ZrMnIrSi [F-43m] by GGA-PBEsol => volume of the conventional unit cell (Z = 4) 225.1 Å³
potassium hexaiodotellurate (K2TeI6) [I4/m] by HSE => unit cell volume (Z = 2) 794.6 Å³
ZnCu7 [Fm-3m] by r²SCAN => volume of the unit cell 377.4 Å³, number of formula units Z 4
TiVMoCo [P4mm] by MACE-MPA-0 (machine-learned potential) => unit-cell volume 55.73 Å³, number of atoms in the cell 4